[optB88-vdW] WMoSe2Te2 (space group P3m1): volume of the conventional unit cell = 144.8 Å³, number of formula units Z = 1